We ran DFT-r2SCAN on cubic CrMn$_2$Ni [Fm$\bar{3}$m, cubic] and found that its largest local magnetic moment (spin contribution) is 3.418 μB.